Simulation summary

tetragonal W2RhPt (space group #123) / DFT (r2SCAN) / density of states at the Fermi level 0.60 per eV per atom